DFT results

Q: What does r²SCAN+rVV10 give for C10H8AgN3O2 (space group P2/c)?
A: The shortest C–H distance is 1.08 Å, the shortest O–N distance is 1.25 Å, the shortest C–N distance is 1.34 Å, the nearest-neighbour C–C distance is 1.38 Å and the shortest Ag–N distance is 2.22 Å.

Task: estimate the r2SCAN meta-GGA result for intermetallic Sc4CuAg3 (space group P4/mmm).
Answer: shortest Sc–Cu distance 2.84 Å and shortest Sc–Ag distance 2.95 Å

Q: What does r2SCAN meta-GGA give for intermetallic BaPt2InGa (space group P4/nmm)?
A: The shortest Pt–Ga distance is 2.58 Å, the shortest Pt–In distance is 2.79 Å and the shortest Ba–Pt distance is 3.39 Å.

Task: estimate the r²SCAN+rVV10 result for intermetallic Ba3Sn2Bi2 (space group C2/m).
Answer: nearest-neighbour Sn–Sn distance 2.99 Å, nearest-neighbour Bi–Bi distance 3.14 Å and shortest Ba–Sn distance 3.57 Å

Task: estimate the r2SCAN meta-GGA result for intermetallic Mo4Al (space group I4/m).
Answer: nearest-neighbour Mo–Mo distance 2.64 Å and shortest Mo–Al distance 2.77 Å

Q: What does r²SCAN+rVV10 give for C10H10BrNO3S (space group P-1)?
A: The shortest C–H distance is 1.08 Å, the shortest C–O distance is 1.22 Å, the nearest-neighbour C–C distance is 1.38 Å, the shortest C–N distance is 1.40 Å, the shortest O–S distance is 1.44 Å and the shortest C–Br distance is 1.90 Å.

Task: estimate the r²SCAN+U result for actinium aluminum plutonium oxide (AcAlPuO6) (space group P312).
Answer: shortest Al–O distance 1.93 Å, shortest Pu–O distance 2.06 Å and shortest Ac–O distance 2.54 Å

Q: What does r2SCAN meta-GGA give for yttrium nickel zinc arsenide (Y2Ni4ZnAs3) (space group P-4m2)?
A: The shortest Ni–As distance is 2.29 Å, the shortest Ni–Zn distance is 2.37 Å and the shortest Y–As distance is 3.03 Å.

Task: estimate the r2SCAN meta-GGA result for TiFeAl (space group Pnma).
Answer: shortest Fe–Al distance 2.53 Å and shortest Ti–Fe distance 2.53 Å

Task: estimate the r2SCAN meta-GGA result for hafnium cobalt phosphide (HfCo4P2) (space group P42/mnm).
Answer: shortest Co–P distance 2.21 Å and shortest Hf–P distance 2.70 Å

Task: estimate the r²SCAN+U result for Fe3O2(PO4)2 (space group P21/c).
Answer: shortest P–O distance 1.51 Å and shortest Fe–O distance 1.83 Å

Task: estimate the r2SCAN meta-GGA result for scandium gallium carbide (Sc2GaC) (space group C2/c).
Answer: shortest Sc–C distance 2.26 Å and shortest Sc–Ga distance 3.03 Å

Task: estimate the r²SCAN+rVV10 result for Cs4RbI5 (space group Immm).
Answer: shortest Rb–I distance 3.68 Å and shortest Cs–I distance 3.80 Å

Q: What does r²SCAN+rVV10 give for lanthanum yttrium arsenide (La2YAs2) (space group P4/mbm)?
A: The shortest Y–As distance is 3.02 Å and the shortest La–As distance is 3.03 Å.

Task: estimate the r2SCAN meta-GGA result for NaRhF4 (space group P21/c).
Answer: shortest Rh–F distance 1.93 Å and shortest Na–F distance 2.18 Å

Q: What does r2SCAN meta-GGA give for intermetallic Nb6Ru5Pt (space group C2/m)?
A: The shortest Nb–Ru distance is 2.66 Å and the shortest Nb–Pt distance is 2.76 Å.

Q: What does r²SCAN+rVV10 give for rubidium potassium iodide (Rb5KI6) (space group C2/m)?
A: The shortest K–I distance is 3.56 Å and the shortest Rb–I distance is 3.63 Å.

Q: What does r2SCAN meta-GGA give for intermetallic Ba8MgIn2 (space group C2/m)?
A: The shortest Ba–In distance is 3.53 Å and the shortest Ba–Mg distance is 3.76 Å.

Q: What does r²SCAN+U+rVV10 give for rubidium manganese tin chloride (RbMnSn2Cl8) (space group P-1)?
A: The shortest Mn–Cl distance is 2.29 Å, the shortest Sn–Cl distance is 2.56 Å and the shortest Rb–Cl distance is 3.30 Å.

Q: What does r²SCAN+rVV10 give for C4H20B6N2O14 (space group P-1)?
A: The shortest H–O distance is 0.97 Å, the shortest H–N distance is 1.05 Å, the shortest C–H distance is 1.09 Å and the shortest B–O distance is 1.34 Å.

Task: estimate the r2SCAN meta-GGA result for SrPdO3 (space group P63mc).
Answer: shortest Pd–O distance 1.99 Å and shortest Sr–O distance 2.58 Å

Q: What does r²SCAN+U give for BiCrGeO5 (space group P-1)?
A: The shortest Ge–O distance is 1.74 Å, the shortest Cr–O distance is 1.92 Å and the shortest Bi–O distance is 2.14 Å.

Task: estimate the r²SCAN+rVV10 result for sodium thallium iodide (NaTl5I6) (space group C2/m).
Answer: shortest Na–I distance 3.23 Å and shortest Tl–I distance 3.44 Å

Q: What does r2SCAN meta-GGA give for Mg2Pt9In (space group P4/mmm)?
A: The shortest Mg–Pt distance is 2.77 Å, the nearest-neighbour Pt–Pt distance is 2.77 Å and the shortest Pt–In distance is 2.80 Å.

Task: estimate the r2SCAN meta-GGA result for cesium yttrium fluoride (Cs3YF6) (space group I4/mmm).
Answer: shortest Y–F distance 2.15 Å and shortest Cs–F distance 2.85 Å

Q: What does r2SCAN meta-GGA give for intermetallic PrNi9In2 (space group P4/mbm)?
A: The nearest-neighbour Ni–Ni distance is 2.37 Å, the shortest Ni–In distance is 2.64 Å and the shortest Pr–Ni distance is 3.04 Å.

Task: estimate the r²SCAN+U result for magnesium vanadium oxide (Mg2V4O9) (space group C2/c).
Answer: shortest V–O distance 1.85 Å and shortest Mg–O distance 2.00 Å

Task: estimate the r2SCAN meta-GGA result for intermetallic Ba9Sr2Ca (space group P4/mmm).
Answer: nearest-neighbour Ba–Ba distance 4.31 Å, shortest Ba–Ca distance 4.31 Å and shortest Ba–Sr distance 4.37 Å

Task: estimate the r2SCAN meta-GGA result for intermetallic W5NiIr4 (space group P4/mmm).
Answer: shortest W–Ni distance 2.65 Å, nearest-neighbour Ir–Ir distance 2.75 Å and nearest-neighbour W–W distance 2.75 Å

Task: estimate the r²SCAN+rVV10 result for Fr2GeS3 (space group C2/m).
Answer: shortest Ge–S distance 2.16 Å and shortest Fr–S distance 3.49 Å

Task: estimate the r2SCAN meta-GGA result for intermetallic Co2TiSn (space group P63/mmc).
Answer: nearest-neighbour Co–Co distance 2.26 Å, shortest Co–Ti distance 2.55 Å and shortest Co–Sn distance 2.62 Å

Q: What does r2SCAN meta-GGA give for sodium cerium gallium sulfide (NaCeGa4S8) (space group Fddd)?
A: The shortest Ga–S distance is 2.25 Å, the shortest Ce–S distance is 3.01 Å and the shortest Na–S distance is 3.05 Å.